Simulation summary

| Compound | Symmetry | Case | expt. | Theory | Remark | Result |
|---|---|---|---|---|---|---|
| rutile germanium(IV) oxide | - | Hᵢ-V_{O} associate | - | DFT-HSE06 | the atom fills the vacancy | complex binding energy for Fermi level in the middle of the gap (positive if bound) -0.20 eV; complex binding energy for Fermi level at the conduction band minimum (positive if bound) 1.32 eV; complex binding energy for neutral pair from neutral constituents (positive if bound) 1.32 eV |
| Ag₂ZrTi₂S₆ | P3̄1m | - | - | DFT-r2SCAN | - | electric field gradient (EFG) V_zz at silver nuclei -2.15 ×10²¹ V/m²; (V_xx − V_yy)/V_zz at the Ag site 0.00; electric field gradient (EFG) V_zz at zirconium nuclei -1.71 ×10²¹ V/m²; (V_xx − V_yy)/V_zz at the Zr site 0.00; Zr quadrupolar coupling constant C_Q (absolute value) 7.26 MHz; maximum zirconium nuclear quadrupole resonance (NQR) frequency 2.18 MHz |
| TiGeO₄ | I4̄ | - | - | DFT-HSE06 | - | formation energy -2.5 eV per atom |
| TiO2 | Pna21 | -2% uniaxial strain along [010] | unstrained TiO2 (anatase, I41/amd): smallest direct gap = 3.5 eV | HISS | - | calculated E_g^dir 5.748 eV |
| Rb₂BaMnI₆ | R3̄ | - | - | r2SCAN+U+rVV10 | - | ⟨V_Bader⟩(Rb) 31.7 Å³; ⟨V_Bader⟩(Ba) 29.3 Å³; ⟨V_Bader⟩(Mn) 13.7 Å³; ⟨V_Bader⟩(I) 55.9 Å³ |
| La₇Ni₃ | P6₃mc | - | - | r2SCAN, with independent particles | - | extinction coefficient κ of the film at a wavelength of 365 nm 2.83; index of refraction of the film at 365 nm 1.85 |
| SrCo₂NbN₃ | Cmc2₁ | - | - | DFT-r2SCAN | - | calculated E_gap 1.0 eV |
| amorphous Ta₅₉Nb₂₃Al₁₈ | - | - | - | DFT-r2SCAN | a learned potential made the glass; some cells are partly ordered; not converged | thermoelectric power at 300 K 2.0 μV K⁻¹ |
| Ti₂FeNiRh₂Al₂ | P4̄m2 | - | - | DFT-r2SCAN | - | D(E_F) 0.47 per eV per atom |
| orthorhombic zinc silicon nitride | - | +5.4% shear strain between [001] and [100] | ZnSiN2 (Pna21): refractive index = 2.205 (film, at 676.4 nm, along c, TE max guided mode, assumed to be n_z) | r2SCAN+D3(BJ)-ATM | - | lowest zone-center optical phonon frequency (negative if imaginary) 144.9 1/cm; average high-frequency dielectric constant 4.799; isotropically averaged refractive index n(λ → ∞) 2.191 |
| C4H16I4N2O2Pb | P21/c | - | - | r2SCAN+rVV10 | - | hull distance 86 meV/atom; E_coh per atom 3.65 eV per atom; volumetric mass density 3.52 g/cm^3; formation energy E_f calculated with spin–orbit coupling (SOC) -0.451 eV per atom |
| O3-NaScO2 | R-3m | - | - | DFT-HSE06 | - | calculated minimum vertical gap between the valence and conduction bands 6.58 eV; volumetric mass density 3.55 g/cm^3; energy relative to competing phases -186 meV/atom |